{"compound": "TlPbMnCl5", "space_group": "C2/c", "method": "r2SCAN+U+rVV10", "conduction-band density-of-states effective mass [m0]": 1.9, "effective DOS Nc (T = 300 K) [cm⁻³]": 6.5e+19, "gap to the next-higher conduction band in the same spin channel [eV]": 0.13, "hole effective mass mh* [m0]": 3.8, "mdh* [m0]": 6.1, "effective valence band density of states (300 K) [cm⁻³]": 3.7e+20}
{"compound": "Nb1 Pd1", "space_group": "P4/nmm", "method": "GGA-PBEsol", "formation enthalpy [eV atom⁻¹]": -0.29}
{"compound": "Al1 Cu3 O6 Sc2", "space_group": "C2/m", "method": "r²SCAN", "highest Gamma-point phonon wavenumber of the calculated cell [cm⁻¹]": 729.0, "mixing enthalpy with respect to R3̄m CuAlO₂ and R3̄m CuScO₂ [meV/atom]": 32.29}
{"compound": "Au1 In2 Ir1 Li2 Mg2", "space_group": "P4̄m2", "method": "r²SCAN", "ε′(633 nm)": -8.9, "imaginary permittivity ε″ at 633 nm": 5.2}
{"compound": "C20H14O10Zn", "space_group": "P-1", "method": "r2SCAN+rVV10", "stiffness matrix element C45 [GPa]": -5.2, "stiffness matrix element C46 [GPa]": -1.8, "stiffness matrix element C56 [GPa]": 3.8}
{"compound": "Cd1 F4 Rb2", "space_group": "I4/mmm", "system": "(001) plane strained biaxially by -0.8%", "method": "DFT-LDA", "strain energy [meV/atom]": 0.778, "⟨σ∥⟩ (tension positive) [GPa]": -0.912}
{"compound": "L12 TaIr₃", "system": "temp. 600 K", "method": "r²SCAN", "Λ_median of heat-carrying phonons [nm]": 25, "median vg of heat-carrying phonons [km/s]": 2.0, "median relaxation time τ of the heat carriers [ps]": 13}
{"compound": "Cu5 Si1", "space_group": "R32", "method": "DFT-LDA", "average volume per atom [Å³/atom]": 11.1}